Computed values

compound; symmetry; method; remark; result
NpPd₅Al₂ intermetallic; I4/mmm, #139; r²SCAN; not the ground state; total magnetic moment per formula unit 3.63 μB
barium tin arsenide (Ba₅Sn₂As); I4/mcm, #140; r²SCAN; -; magnetic moment 0.99 μB/formula unit
MoMnGaC; P63mc; r²SCAN; -; magnetic moment per formula unit 2.1 μB
AgNi(SO4)F; P-1; r2SCAN+U; -; total spin moment 0.00 μB/formula unit
MnF5; Pbcm; r2SCAN+U+rVV10; -; total magnetic moment 2.00 μB per formula unit
K2RuTaO6; Fm-3m; HSE06; -; magnetic moment 0.00 μB per formula unit
SrHf₃O₆F₂; P2/c, #13; r2SCAN+rVV10; -; total spin moment per formula unit 0.00 μB
CoCu2In2; P3m1; PBEsol; another spin order may be lower; total spin moment per formula unit 0.66 μB
YBi₇Ge₈Te₂₀; P3m1, #156; r2SCAN+D4; -; magnetic moment 0.00 μB per formula unit
calcium scandium iron selenide (CaSc₂FeSe₆); R-3, #148; AM05+U+SOC; another spin order may be lower; magnetic moment 4.72 μB per formula unit
Ti15Mn8Co8Ga; F-43m; r²SCAN; -; total magnetic moment per formula unit 0.00 μB
Y₆Mg₃Zn intermetallic; P2₁/m, #11; r²SCAN; -; total magnetic moment 1.28 μB/formula unit
Co₂PCl; P-4m2, #115; PBEsol; another spin order may be lower; total spin moment per formula unit 1.9 μB
RuSiO4; P-421m; r²SCAN; -; total spin moment per formula unit 0.00 μB
potassium erbium iridium sulfide (K₃Er₂IrS₆); C2/m, #12; r²SCAN; 4f moments left out; net magnetic moment 0.00 μB per formula unit
Ga2Se5; Pnn2; HSE06; -; total spin moment 0.00 μB per formula unit